r²SCAN+rVV10 predicts that R-3m MgCN2(11-20) on Pmc21 AlInN2(010) [wurtzite (10-10)] has a work of separation of 1.78 J/m², a shortest distance across of 2.10 Å and an interface dipole of -0.85 eV.
DFT-r2SCAN predicts that Mg2RhAu [P4/mmm] has an electrons per atom (filled shells, Rh 4d) of 8.9, a band centre from the Fermi level (filled shells, Rh 4d) of -2.10 eV, an electrons per atom (filled shells, Au 5d) of 9.8 and a band centre from the Fermi level (filled shells, Au 5d) of -5.22 eV.
DFT-r2SCAN gives monoclinic CCo₂FeZn [C2/m, monoclinic] a field gradient Vzz (Zn) of 1.05 ×10²¹ V/m², a field gradient's asymmetry (Zn) of 0.06, a quadrupole coupling size (Zn) of 3.10 MHz, a highest NQR line (Zn) of 0.929 MHz, a field gradient Vzz (C) of 0.36 ×10²¹ V/m² and a field gradient's asymmetry (C) of 0.73.
DFT-r2SCAN gives orthorhombic La₂Mg₄PdPt [Amm2, orthorhombic] (remark: metallic, and in good metals electrons carry most of the heat) a bulk over shear modulus of 2.22, a longitudinal sound speed of 4.02 km/s, a transverse sound speed of 2.14 km/s, a mean sound speed of 2.39 km/s, a Debye temperature of 248 K and a minimum lattice thermal conductivity of 0.56 W/(m K).
r²SCAN with spin–orbit coupling predicts that trigonal CsSSeY [P3̄m1, trigonal] has a valence spin splitting of 0.00 meV, a valence spin splitting coefficient α of 0.00 eV Å, a conduction spin splitting of 0.00 meV and a conduction spin splitting coefficient α of 0.00 eV Å.
DFT-r2SCAN predicts that Mg2TiPd3 [P4/mmm] (remark: metallic, and in good metals electrons carry most of the heat) has a bulk over shear modulus of 3.92, a longitudinal sound speed of 4.34 km/s, a transverse sound speed of 1.89 km/s, a mean sound speed of 2.14 km/s, a Debye temperature of 253 K and a minimum lattice thermal conductivity of 0.71 W/(m K).
r²SCAN with spin–orbit coupling predicts that holes in rhombohedral yttrium indate [R3̄c, rhombohedral] has a Seebeck coefficient at 300 K (doping 1e+18 per cm³) of 722 μV/K, a Seebeck coefficient at 300 K (doping 1e+19 per cm³) of 524 μV/K, a Seebeck coefficient at 300 K (doping 1e+20 per cm³) of 328 μV/K and a Seebeck coefficient at 300 K (doping 1e+21 per cm³) of 143 μV/K.
r²SCAN+rVV10 predicts that triclinic Ga₂Se₂Te₂Zn [P1, triclinic] has an elastic constant (C11) of 60.4 GPa, an elastic constant (C12) of 29.4 GPa, an elastic constant (C13) of 33.2 GPa, an elastic constant (C22) of 62.3 GPa, an elastic constant (C23) of 32.1 GPa and an elastic constant (C33) of 65.6 GPa.